Simulation summary

At the r²SCAN+U level, rhombohedral Sr<sub>3</sub>Mn<sub>2</sub>O<sub>6</sub> (R-3c, No. 167) (at 600 K) shows a frequency below which heat is carried (50%) of 69 cm-1 and a frequency below which heat is carried (90%) of 231 cm-1.